Computed values

In₃Ga₃Sn₈ (space group Immm)
functional: r2SCAN meta-GGA
energy above the hull (EAH): 135 meV per atom
cohesive energy of the solid: 2.85 eV per atom
density of states at the Fermi level: 0.49 per eV per atom
γ_bare: 16.2 mJ/(mol K²)
density: 6.82 g/cm^3
energy of formation including the spin-orbit interaction: 0.137 eV per atom

FeNi₈ (space group I4/mmm)
functional: r2SCAN meta-GGA
energy above the hull (EAH): 0.0 meV per atom
cohesive energy of the solid: 4.71 eV per atom
density of states at the Fermi level: 0.64 per eV per atom
γ_bare: 13.68 mJ/(mol K²)
density: 9.13 g/cm^3

MgFeSb₆ (space group C2/m)
functional: r²SCAN+rVV10
energy above the hull (EAH): 128 meV per atom
cohesive energy of the solid: 2.91 eV per atom
density of states at the Fermi level: 0.36 per eV per atom
γ_bare: 6.72 mJ/(mol K²)
density: 6.08 g/cm^3
energy of formation including the spin-orbit interaction: 0.024 eV per atom

Ta₂Co₂RuIrZn₂ (space group P4̄m2)
functional: r2SCAN meta-GGA
energy above the hull (EAH): 36 meV per atom
cohesive energy of the solid: 5.58 eV per atom
density of states at the Fermi level: 0.28 per eV per atom
γ_bare: 5.20 mJ/(mol K²)
density: 13.5 g/cm^3
energy of formation including the spin-orbit interaction: -0.371 eV per atom

ThPt₂ (space group I4/mmm)
functional: r2SCAN meta-GGA
energy above the hull (EAH): 0.0 meV per atom
cohesive energy of the solid: 7.09 eV per atom
density of states at the Fermi level: 0.29 per eV per atom
γ_bare: 2.07 mJ/(mol K²)
density: 16.35 g/cm^3
energy of formation including the spin-orbit interaction: -1.301 eV per atom

SrScRh₂ (space group P4/mmm)
functional: r2SCAN meta-GGA
energy above the hull (EAH): 99 meV per atom
cohesive energy of the solid: 4.74 eV per atom
density of states at the Fermi level: 0.45 per eV per atom
γ_bare: 4.20 mJ/(mol K²)
density: 7.19 g/cm^3

Mn₂SnS₄ (space group Imma)
functional: r2SCAN meta-GGA
energy above the hull (EAH): 10 meV per atom
cohesive energy of the solid: 3.92 eV per atom
density of states at the Fermi level: 0.05 per eV per atom
γ_bare: 0.84 mJ/(mol K²)
density: 4.06 g/cm^3
energy of formation including the spin-orbit interaction: -0.838 eV per atom
experiment: Mn2SnS4 (tetragonal): density = 4.15 g/cm³ (calculated from X-ray cell)

Mg13Ir3 (space group R-3c)
functional: r2SCAN meta-GGA
energy above the hull (EAH): 17 meV per atom
cohesive energy of the solid: 2.99 eV per atom
density of states at the Fermi level: 0.52 per eV per atom
γ_bare: 19.5 mJ/(mol K²)
density: 4.77 g/cm^3
energy of formation including the spin-orbit interaction: -0.255 eV per atom

VMoRh6 (space group P4/mmm)
functional: r2SCAN meta-GGA
energy above the hull (EAH): 29 meV per atom
cohesive energy of the solid: 5.68 eV per atom
density of states at the Fermi level: 0.61 per eV per atom
γ_bare: 11.52 mJ/(mol K²)
density: 11.54 g/cm^3

Ti₄Ta₂C₃P₃ (space group C2/c)
functional: r2SCAN meta-GGA
energy above the hull (EAH): 0.0 meV per atom
cohesive energy of the solid: 6.73 eV per atom
density of states at the Fermi level: 0.29 per eV per atom
γ_bare: 8.3 mJ/(mol K²)
density: 7.34 g/cm^3
energy of formation including the spin-orbit interaction: -1.092 eV per atom

Sr2Pd3PtGa4 (space group P-4m2)
functional: r2SCAN meta-GGA
energy above the hull (EAH): 32 meV per atom
cohesive energy of the solid: 4.08 eV per atom
density of states at the Fermi level: 0.49 per eV per atom
γ_bare: 11.6 mJ/(mol K²)
density: 8.08 g/cm^3
energy of formation including the spin-orbit interaction: -0.781 eV per atom

Ta2NiIr (space group P4/mmm)
functional: r2SCAN meta-GGA
energy above the hull (EAH): 104 meV per atom
cohesive energy of the solid: 7.34 eV per atom
density of states at the Fermi level: 0.71 per eV per atom
γ_bare: 6.72 mJ/(mol K²)
density: 17 g/cm^3
energy of formation including the spin-orbit interaction: -0.424 eV per atom